Computed values

P42/nmc ZrO2(001)/Im-3m Nb(100) interface / r²SCAN+rVV10 (remark: an idealized interface; this method failed its lab check) / inverse interface capacitance with frozen ions -2.1 m²/F / added equivalent oxide thickness with frozen ions -0.7 Å
P63mc BeO(11-20)/Im-3m W(100) interface / r²SCAN+rVV10 (remark: an idealized interface; this method failed its lab check) / inverse interface capacitance with frozen ions -0.6 m²/F / added equivalent oxide thickness with frozen ions -0.2 Å
P-1 HfZrO4(001)/Fm-3m Rh(100) interface / r²SCAN+rVV10 (remark: an idealized interface; this method failed its lab check) / inverse interface capacitance with frozen ions 0.0 m²/F / added equivalent oxide thickness with frozen ions 0.0 Å
Fm-3m SrF2(111) on Im-3m W(110) / r²SCAN+rVV10 (remark: an idealized interface; this method failed its lab check) / inverse interface capacitance with frozen ions 0.1 m²/F / added equivalent oxide thickness with frozen ions 0.0 Å
P41212 SiO2(100) on Fm-3m Rh(111) / r²SCAN+rVV10 (remark: an idealized interface; this method failed its lab check) / inverse interface capacitance with frozen ions -1.5 m²/F / added equivalent oxide thickness with frozen ions -0.5 Å